SevenNet-l3i5 (machine-learned potential) gives FeCoPd2 (Pmmm) a unit-cell volume (Z = 1) of 53.67 Å³.
LAK predicts that monoclinic silver orthovanadate has a unit-cell volume (Z = 4) of 497.3 Å³.